Computed values

- ZnMnF$_{4}$ (C2/c): r²SCAN+U cell volume V (24 atoms) 278.4 Å³